DFT results

DFT (LDA) predicts that MgGa₂Se₄ [Fd-3m] has a conventional cell volume of 1270 Å³ and a number of atoms in the cell of 56.
hybrid DFT (HSE06) predicts that MgBeSn₂P₄ [I-4] has a conventional cell volume (16 atoms) of 355.0 Å³.
SG4 predicts that Ba₂CN₂Br₂ [C2/m] has a conventional cell volume of 362.8 Å³, a number of atoms in the cell of 14 and a volume per atom of 25.91 Å³.
DFT (PBEsol) gives CoNiGaHg [Pmmm] a conventional cell volume (4 atoms) of 53.12 Å³.
DFT (PBEsol) gives CsAsF₄ [C2] a conventional cell volume of 251.9 Å³ and a number of atoms in the cell of 12.
r2SCAN+rVV10 predicts that TiF4 [C2/c] has a conventional cell volume (Z = 4) of 257.2 Å³ and a volume per atom of 12.86 Å³.
r2SCAN+U gives TlPb₂NpBr₈ [P2/m] a conventional cell volume (Z = 1) of 460.2 Å³ and a volume per atom of 38.35 Å³.
DFT (r2SCAN) predicts that Fe₅Ni₄Cu [P-1] has a conventional cell volume (Z = 1) of 113.4 Å³ and a volume per atom of 11.34 Å³.
DFT (r2SCAN) gives Ba₃Bi₄O₁₂ [P4/mmm] a conventional cell volume (19 atoms) of 313.1 Å³.
PET-OMAD-S (machine-learned potential) predicts that Al₃P₂Sb [Cm] has a conventional cell volume (24 atoms) of 552.4 Å³.
DFT (LDA) predicts that Pb₂In₂S₃Po₂ [P-3m1] has a conventional cell volume (9 atoms) of 240.4 Å³.
r2SCAN+rVV10 predicts that TaReS₂Se₂ [P3m1] has a conventional cell volume of 120.2 Å³ and a number of formula units Z of 1.
DFT (r2SCAN) predicts that Cu₂Se₃ [Immm] has a conventional cell volume (Z = 2) of 196.2 Å³.
PET-OMAD-S+D3(BJ) (machine-learned potential) predicts that CdZnBr4 [C2/m] has a conventional cell volume (12 atoms) of 300.7 Å³ and a volume per atom of 25.06 Å³.
DFT (PBEsol) predicts that Ta₄InTe₄Se₄ [F-43m] has a conventional cell volume of 1329 Å³ and a number of atoms in the cell of 52.
DFT (r2SCAN) predicts that BaGa₂GeTe₅ [C2] has a conventional cell volume (36 atoms) of 1247 Å³.
DFT (PBEsol) predicts that GaAlAsSb [Pmm2] has a conventional cell volume of 103.2 Å³ and a number of formula units Z of 1.
hybrid DFT (HSE06) predicts that Ca2TiO4 [I4/mmm] has a conventional cell volume of 173.2 Å³ and a number of formula units Z of 2.
DFT (r2SCAN) gives A15 V₃Ir a conventional cell volume (8 atoms) of 107.6 Å³ and a volume per atom of 13.45 Å³.
EAM (force field) predicts that Fe₂Pt₂PdNi [Cm] has a conventional cell volume (12 atoms) of 154.1 Å³.
DFT (r2SCAN) predicts that MnPd₃Pt [Cmcm] has a conventional cell volume of 301.0 Å³, a number of formula units Z of 4 and a volume per atom of 15.05 Å³.
DFT (r2SCAN) gives ZnIn2GeO6 [P-6m2] a conventional cell volume (10 atoms) of 119.9 Å³.
MACE-MPA-0 (machine-learned potential) predicts that Ba₂Y₂Ag₂SeS₅ [Cm] has a conventional cell volume of 614.9 Å³ and a number of formula units Z of 2.
DFT (LDA) predicts that Al₅N₂PAs₂ [Cm] has a conventional cell volume of 318.8 Å³ and a number of formula units Z of 2.
DFT (LDA) predicts that lithium niobite (LiNbO₂) has a conventional cell volume of 73.07 Å³ and a number of atoms in the cell of 8.
r2SCAN+U gives KCa6V4O17 [R-3m] a conventional cell volume (hexagonal axes, Z = 3) of 1204 Å³.
DFT (PBEsol) predicts that WMo₂TaO₈ [P2/m] has a conventional cell volume of 133.5 Å³ and a number of atoms in the cell of 12.
DFT (r2SCAN) predicts that MgHfNi2Bi2 [I-42d] has a conventional cell volume of 476.7 Å³ and a number of atoms in the cell of 24.
DFT (PBE) predicts that GdRhS2 [P4/mmm] has a conventional cell volume of 77.56 Å³ and a number of formula units Z of 1.
DFT (r2SCAN) gives PdPtS₂ [P4₂/m] a conventional cell volume of 277.9 Å³ and a number of formula units Z of 4.
DFT (PBEsol) predicts that BaSnN₂ [I-42d] has a conventional cell volume (16 atoms) of 291.6 Å³.
DFT (r2SCAN) gives Na6(SO4)2ClF [Fm-3m] a conventional cell volume of 1011 Å³ and a number of formula units Z of 4.